compound & symmetry & method & result \\
\hline
AgIrF6 & C2/m & r2SCAN & Bader volume averaged over Ag sites 18.9 Å^3; Bader volume averaged over Ir sites 11.1 Å^3; Bader volume averaged over F sites 14.8 Å^3 \\
Pd$_4$Ti$_3$Si$_4$ & No. 71 & r2SCAN & Bader volume averaged over Ti sites 11.0 Å^3; Bader volume averaged over Pd sites 18.2 Å^3; Bader volume averaged over Si sites 14.8 Å^3 \\
SnAgTe$_2$ & No. 166 & r2SCAN+rVV10 & Bader volume averaged over Ag sites 20.3 Å^3; Bader volume averaged over Sn sites 23.1 Å^3; Bader volume averaged over Te sites 32.7 Å^3 \\
NpBa$_2$K$_3$O$_6$ & No. 12 & r2SCAN+U & Bader volume averaged over K sites 20.6 Å^3; Bader volume averaged over Ba sites 25.0 Å^3; Bader volume averaged over Np sites 15.5 Å^3; Bader volume averaged over O sites 17.2 Å^3 \\
YbRh2 & Fd-3m & r2SCAN & Bader volume averaged over Yb sites 14.8 Å^3; Bader volume averaged over Rh sites 18.6 Å^3 \\
BaPF$_6$Cl & No. 160 & r2SCAN & Bader volume averaged over Ba sites 25.5 Å^3; Bader volume averaged over P sites 2.1 Å^3; Bader volume averaged over Cl sites 35.8 Å^3; Bader volume averaged over F sites 14.8 Å^3 \\
Ag2Au2Zn5 & C2/m & r2SCAN & Bader volume averaged over Ag sites 17.2 Å^3; Bader volume averaged over Au sites 20.0 Å^3; Bader volume averaged over Zn sites 13.7 Å^3 \\
In$_2$YCa & No. 123 & r2SCAN & Bader volume averaged over Ca sites 15.0 Å^3; Bader volume averaged over Y sites 18.9 Å^3; Bader volume averaged over In sites 37.5 Å^3 \\